Calculated properties

compound & space group & theory & maximum thickness-extensional electromechanical coupling coefficient k_t² [%] & maximum d_33 over all orientations [pC/N] & maximum longitudinal piezoelectric constant e_33 [C/m2] & maximum piezoelectric voltage constant g_33 over all directions [mV m/N] & piezoelectric d coefficient for hydrostatic loading [pC/N] & maximum shear-mode piezoelectric charge constant among all cuts [pC/N] \\
\hline
Mg3GaN3 & R3m, #160 & DFT (r2SCAN) & 0.1 & 1.4 & 0.19 & 15.4 & 0.7 & 2.9 \\